Simulation summary

Calculations on V₃PtN (No. 47) with DFT (r2SCAN) yield a magnetization M of 0.0 μB per atom. Calculations on Nb3V5 (Cmmm) with DFT (r2SCAN) yield a magnetization M of 0.0 μB per atom. Calculations on ScMn₆Ge₆ (No. 191) with DFT (r2SCAN) yield a magnetization M of 0.0 μB per atom. With r2SCAN+rVV10, we obtain for RaCeAgSe3 (Cmcm) a magnetization M of 0.0 μB per atom. With r2SCAN+rVV10, we obtain for SrCaMgAs2 (Cmc21) a magnetization M of 0.0 μB per atom. With N12, we obtain for FeCo₂Pt₄Ni (No. 10) (-0.5% biaxial strain in the (100) plane) a magnetization M of 1.0 μB per atom. Calculations on ZnGeWO₆ (No. 149) with DFT (r2SCAN) yield a magnetization M of 0.0 μB per atom. Calculations on Pu₃Ir₄P₄ (No. 71) with DFT (r2SCAN) yield a magnetization M of 0.5 μB per atom.